First-principles data

Formula, Symmetry, Functional, Interband ε2 at 3 eV, Interband ε2 at 5 eV
Pd6AgSn, P4/mmm, r2SCAN meta-GGA, 10, 5.9